Computed values

With r2SCAN+rVV10, we obtain for C5H12CuN2O4 (P-1) an electrons per atom (filled shells, C 2p) of 3.0, a band centre from the valence band top (filled shells, C 2p) of -5.46 eV, an electrons per atom (filled shells, O 2p) of 4.6 and a band centre from the valence band top (filled shells, O 2p) of -4.19 eV. With DFT (r2SCAN), we obtain for La2UPuN6 (P21/c) an electrons per atom (filled shells, La 5d) of 1.3, a band centre from the valence band top (filled shells, La 5d) of -2.68 eV, an electrons per atom (filled shells, La 4f) of 0.2, a band centre from the valence band top (filled shells, La 4f) of -1.89 eV, an electrons per atom (filled shells, U 6d) of 2.0 and a band centre from the valence band top (filled shells, U 6d) of -3.24 eV. With DFT (r2SCAN), we obtain for ZnPdIrMg (F-43m) an electrons per atom (filled shells, Ir 5d) of 8.7, a band centre from the Fermi level (filled shells, Ir 5d) of -1.99 eV, an electrons per atom (filled shells, Pd 4d) of 9.5, a band centre from the Fermi level (filled shells, Pd 4d) of -3.11 eV, an electrons per atom (filled shells, Zn 3d) of 10 and a band centre from the Fermi level (filled shells, Zn 3d) of -6.85 eV. With DFT (r2SCAN), we obtain for Sn2Ir2La5 (Cmce) an electrons per atom (filled shells, Sn 5s) of 1.4, a band centre from the Fermi level (filled shells, Sn 5s) of -6.89 eV, an electrons per atom (filled shells, Sn 5p) of 2.8 and a band centre from the Fermi level (filled shells, Sn 5p) of -1.45 eV. With r2SCAN+U, we obtain for YNiNpO6 (P-31c) an electrons per atom (filled shells, Np 5f) of 3.5, a band centre from the valence band top (filled shells, Np 5f) of -2.33 eV, an electrons per atom (filled shells, O 2p) of 4.7 and a band centre from the valence band top (filled shells, O 2p) of -2.53 eV. Calculations on C15H18ClIN2O2Pt (P-1) with r2SCAN+rVV10 yield an electrons per atom (filled shells, Cl 3p) of 5.5 and a band centre from the valence band top (filled shells, Cl 3p) of -1.87 eV. With DFT (r2SCAN), we obtain for InMn4Hf5 (P4/mmm) an electrons per atom (filled shells, Hf 5d) of 3.2, a band centre from the Fermi level (filled shells, Hf 5d) of -2.11 eV, an electrons per atom (filled shells, Mn 3d) of 5.8, a band centre from the Fermi level (filled shells, Mn 3d) of -1.93 eV, an electrons per atom (filled shells, In 5s) of 1.0 and a band centre from the Fermi level (filled shells, In 5s) of -6.49 eV. With DFT (r2SCAN), we obtain for OsTiLi2O6 (R3) an electrons per atom (filled shells, Ti 3d) of 2.0, a band centre from the Fermi level (filled shells, Ti 3d) of -4.57 eV, an electrons per atom (filled shells, Os 5d) of 5.0, a band centre from the Fermi level (filled shells, Os 5d) of -5.57 eV, an electrons per atom (filled shells, O 2p) of 4.9 and a band centre from the Fermi level (filled shells, O 2p) of -4.01 eV. Calculations on Ga4Pd11Mg9 (Cmmm) with DFT (r2SCAN) yield an electrons per atom (filled shells, Pd 4d) of 9.5, a band centre from the Fermi level (filled shells, Pd 4d) of -3.41 eV, an electrons per atom (filled shells, Ga 4s) of 1.2, a band centre from the Fermi level (filled shells, Ga 4s) of -7.35 eV, an electrons per atom (filled shells, Ga 4p) of 2.6 and a band centre from the Fermi level (filled shells, Ga 4p) of -3.61 eV. With DFT (r2SCAN), we obtain for Zn2Ni3Ti2 (R-3m) an electrons per atom (filled shells, Ti 3d) of 3.1, a band centre from the Fermi level (filled shells, Ti 3d) of -2.41 eV, an electrons per atom (filled shells, Ni 3d) of 8.8, a band centre from the Fermi level (filled shells, Ni 3d) of -2.59 eV, an electrons per atom (filled shells, Zn 3d) of 10 and a band centre from the Fermi level (filled shells, Zn 3d) of -7.51 eV. With r2SCAN+rVV10, we obtain for PaYCs2Se4 (P2/m) an electrons per atom (filled shells, Se 4p) of 4.8 and a band centre from the Fermi level (filled shells, Se 4p) of -3.80 eV. With DFT (r2SCAN), we obtain for La5Si3C (P63/mcm) an electrons per atom (filled shells, La 5d) of 2.0, an electrons per atom (filled shells, La 4f) of 0.2, a band centre from the Fermi level (filled shells, La 4f) of -0.94 eV, an electrons per atom (filled shells, Si 3p) of 3.0, a band centre from the Fermi level (filled shells, Si 3p) of -1.23 eV and an electrons per atom (filled shells, C 2p) of 3.2. With DFT (r2SCAN), we obtain for RuGdBa2O6 (Fm-3m) an electrons per atom (filled shells, Ru 4d) of 5.5, a band centre from the valence band top (filled shells, Ru 4d) of -4.17 eV, an electrons per atom (filled shells, O 2p) of 5.0 and a band centre from the valence band top (filled shells, O 2p) of -2.53 eV. Calculations on CoFe2P3O12 (R-3c) with r2SCAN+U yield an electrons per atom (filled shells, O 2p) of 5.1 and a band centre from the valence band top (filled shells, O 2p) of -2.95 eV. Calculations on AcLiFr2Cl6 (Fm-3m) with r2SCAN+rVV10 yield an electrons per atom (filled shells, Ac 6d) of 1.7, an electrons per atom (filled shells, Ac 5f) of 0.5, a band centre from the valence band top (filled shells, Ac 5f) of -0.96 eV, an electrons per atom (filled shells, Cl 3p) of 5.6 and a band centre from the valence band top (filled shells, Cl 3p) of -0.86 eV. With DFT (r2SCAN), we obtain for GaIr3W2 (P4/mmm) an electrons per atom (filled shells, W 5d) of 4.9, a band centre from the Fermi level (filled shells, W 5d) of -3.46 eV, an electrons per atom (filled shells, Ir 5d) of 7.9, a band centre from the Fermi level (filled shells, Ir 5d) of -3.74 eV, an electrons per atom (filled shells, Ga 4s) of 1.0 and a band centre from the Fermi level (filled shells, Ga 4s) of -8.48 eV. With DFT (r2SCAN), we obtain for Cu3InTiS4 (P21/m) an electrons per atom (filled shells, Cu 3d) of 9.7, a band centre from the valence band top (filled shells, Cu 3d) of -2.31 eV, an electrons per atom (filled shells, In 5s) of 1.9, a band centre from the valence band top (filled shells, In 5s) of -3.11 eV, an electrons per atom (filled shells, In 5p) of 0.9 and an electrons per atom (filled shells, Ti 3d) of 2.8. With DFT (r2SCAN), we obtain for W5Sb4 (I4/m) an electrons per atom (filled shells, W 5d) of 5.2, a band centre from the Fermi level (filled shells, W 5d) of -3.05 eV, an electrons per atom (filled shells, Sb 5s) of 1.6, a band centre from the Fermi level (filled shells, Sb 5s) of -10.51 eV, an electrons per atom (filled shells, Sb 5p) of 3.3 and a band centre from the Fermi level (filled shells, Sb 5p) of -4.41 eV. With DFT (r2SCAN), we obtain for CoTi3Zr3As2 (P-62m) an electrons per atom (filled shells, As 4s) of 1.5, a band centre from the Fermi level (filled shells, As 4s) of -11.82 eV, an electrons per atom (filled shells, As 4p) of 3.8 and a band centre from the Fermi level (filled shells, As 4p) of -3.97 eV. Calculations on olivine-type ZnLu2S4 with DFT (r2SCAN) yield an electrons per atom (filled shells, Lu 5d) of 1.8, an electrons per atom (filled shells, Lu 4f) of 14, a band centre from the valence band top (filled shells, Lu 4f) of -3.93 eV, an electrons per atom (filled shells, Zn 3d) of 10, a band centre from the valence band top (filled shells, Zn 3d) of -6.09 eV and an electrons per atom (filled shells, S 3p) of 4.9. Calculations on Cu2Ni5SiB2 (P4/mbm) with DFT (r2SCAN) yield an electrons per atom (filled shells, B 2p) of 2.7 and a band centre from the Fermi level (filled shells, B 2p) of -5.12 eV. With DFT (r2SCAN), we obtain for ReRbCs4O6 (C2/m) an electrons per atom (filled shells, O 2p) of 5.1 and a band centre from the valence band top (filled shells, O 2p) of -1.62 eV. With r2SCAN+rVV10, we obtain for C12H10Cl2N2O6 (P-1) an electrons per atom (filled shells, C 2p) of 2.4, a band centre from the valence band top (filled shells, C 2p) of -5.31 eV, an electrons per atom (filled shells, H 1s) of 0.6, a band centre from the valence band top (filled shells, H 1s) of -6.03 eV, an electrons per atom (filled shells, O 2p) of 4.7 and a band centre from the valence band top (filled shells, O 2p) of -3.39 eV. With DFT (r2SCAN), we obtain for LiMgF3 (R3c) an electrons per atom (filled shells, F 2p) of 5.8 and a band centre from the valence band top (filled shells, F 2p) of -1.21 eV.